First-principles data

| compound | symmetry | theory | result |
|---|---|---|---|
| Lu2O2Te | P-3m1 | DFT (PBEsol) | unit-cell volume (Z = 1) 87.06 Å³ |
| Pd$_2$BaO$_4$ | I4$_1$/a, #88 | r2SCAN meta-GGA | cell volume 408.5 Å³; number of formula units Z 4 |
| 2H delafossite AlCuO$_2$ | - | r2SCAN+D3(BJ)-ATM | unit-cell volume (8 atoms) 78.58 Å³ |
| AuNa$_2$RbO$_2$ | Pnnm, #58 | MACE-MPA-0 (machine-learned potential) | unit cell volume 238.0 Å³; number of formula units Z 2 |
| intermetallic Hf2TcFe3 | P63/mmc, #194 | DFT (PBE) | unit-cell volume 176.4 Å³; number of formula units Z 2 |
| PdCs$_2$C$_2$ | P$\bar{3}$m1, #164 | r2SCAN meta-GGA | unit cell volume (5 atoms) 147.4 Å³ |
| GaInSeTe | R3m, #160 | PBE+D3(BJ) | volume of the conventional unit cell (hexagonal axes, 12 atoms) 350.6 Å³ |
| PbRhNb | F$\bar{4}$3m, #216 | DFT-LDA | volume of the conventional unit cell (Z = 4) 236.2 Å³ |
| SnBa$_3$Ge$_3$Se | C2/m, #12 | r2SCAN meta-GGA | unit cell volume 1044 Å³; number of formula units Z 4; volume per atom 32.63 Å³ |
| Sn$_2$GeSi$_5$ | R3m, #160 | HISS | cell volume (hexagonal axes) 562.6 Å³; number of formula units Z 3; volume per atom 23.44 Å³ |
| As$_2$Te$_2$S | R$\bar{3}$m, #166 | r2SCAN+D4 | unit cell volume (hexagonal axes) 386.7 Å³; number of atoms in the cell 15 |
| AgNO$_2$ | Imm2, #44 | r2SCAN+rVV10 | unit cell volume (Z = 2) 102.4 Å³; volume per atom 12.80 Å³ |
| hexagonal MnLuO$_3$ | P6$_3$cm, #185 | r2SCAN meta-GGA | cell volume V (30 atoms) 355.8 Å³ |
| Sr$_2$SbTaO$_6$ | I4/m, #87 | DFT-LDA | unit cell volume 276.8 Å³; number of atoms in the cell 20 |
| Ti$_7$Pt | Fm$\bar{3}$m, #225 | rMS-RPBEl | unit cell volume (Z = 4) 537.7 Å³ |
| cubic ZrO$_2$ | - | DFT (PBE) | volume of the unit cell 134.9 Å³; number of atoms in the cell 12; volume per atom 11.25 Å³ |
| AlInO$_3$ | Cm, #8 | MACE-MPA-0 (machine-learned potential) | cell volume (Z = 4) 235.9 Å³; volume per atom 11.79 Å³ |
| MoWO$_6$ | P2$_1$/c, #14 | r2SCAN meta-GGA | unit cell volume 430.4 Å³; number of formula units Z 4 |
| In$_2$Ag$_2$S$_3$Se | C2, #5 | PET-MAD-S 1.6 (machine-learned potential) | unit-cell volume 405.6 Å³; number of formula units Z 2 |
| SnInAgTe$_3$Se | P1, #1 | DFT (PBEsol) | volume of the unit cell 221.9 Å³; number of atoms in the cell 7; volume per atom 31.71 Å³ |
| MnSeO$_3$ | Cc, #9 | r2SCAN+U | conventional cell volume (Z = 4) 262.8 Å³ |
| TaPb$_{15}$Te$_{24}$ | P1, #1 | r2SCAN+rVV10 | unit cell volume 1353 Å³; number of formula units Z 1 |
| CoRu$_2$W | Pmm2, #25 | SOGGA | unit cell volume (Z = 2) 103.7 Å³ |
| layered alpha-AlLiO$_2$ | - | SevenNet-0 (machine-learned potential) | unit cell volume (hexagonal axes) 99.73 Å³; number of formula units Z 3 |
| HoTeI | Pmmn, #59 | r2SCAN+rVV10 | conventional cell volume 225.7 Å³; number of atoms in the cell 6 |
| Ti$_2$ZrSrBaO$_8$ | C2, #5 | r2SCAN meta-GGA | unit cell volume 674.4 Å³; number of formula units Z 4 |
| La8Ga2Ti2O19 | Pm | r2SCAN meta-GGA | conventional cell volume 494.4 Å³; number of formula units Z 1; volume per atom 15.95 Å³ |
| Ga$_6$ZnCa$_2$ | C2/m, #12 | r2SCAN meta-GGA | cell volume (Z = 2) 353.0 Å³ |
| Sn$_2$AcBa | Fm$\bar{3}$m, #225 | r2SCAN+rVV10 | unit-cell volume (16 atoms) 566.6 Å³ |
| Al$_3$Cu$_3$Ir$_2$ | P$\bar{6}$m2, #187 | DFT-LDA | unit cell volume (Z = 1) 112.5 Å³ |
| ScGa2AlO6 | R3 | TPSS | cell volume (hexagonal axes) 300.1 Å³; number of atoms in the cell 30 |
| VTaO$_5$ | I4mm, #107 | r2SCAN meta-GGA | volume of the unit cell 238.0 Å³; number of atoms in the cell 14 |